* CuPd₂O₃ [Cccm], temperature: 300, mass of: Pd, mass: 195.1: Boltzmann equation in r2SCAN+rVV10, with Pd's mass set to 195.1 (remark: without scattering by spins) mean lattice thermal conductivity at 300 K by the Boltzmann equation in r2SCAN, with one element's mass changed 44.70 W/(m K), lattice thermal conductivity in its best direction at 300 K by the Boltzmann equation in r2SCAN, with one element's mass changed 50.60 W/(m K), lattice thermal conductivity in its worst direction at 300 K by the Boltzmann equation in r2SCAN, with one element's mass changed 34.37 W/(m K), ratio of the best direction's lattice thermal conductivity to the worst's at 300 K by the Boltzmann equation in r2SCAN, with one element's mass changed 1.47, mean lattice thermal conductivity with one isotope of each element at 300 K by the Boltzmann equation in r2SCAN, with one element's mass changed 49.15 W/(m K), lattice thermal conductivity along a at 300 K by the Boltzmann equation in r2SCAN, with one element's mass changed 34.37 W/(m K)
* Ir₂RhNi [I-4m2]: PET-OMat-S (machine-learned potential) elastic constant C44 180.5 GPa, Poisson's ratio (Hill average) 0.286, longitudinal speed of sound in a polycrystal 5.332 km/s, transverse speed of sound in a polycrystal 2.921 km/s, elastic Debye temperature 407.0 K
* Sc₄Pd₅Ag [P4/mmm]: HSE06 hybrid DFT (remark: doubtful: it includes the strain energy of another functional's geometry) formation energy -0.93 eV per atom
* Cs2KNiF6 [Fm-3m]: PET-OMat-S (machine-learned potential) volume 19.0 Å³ per atom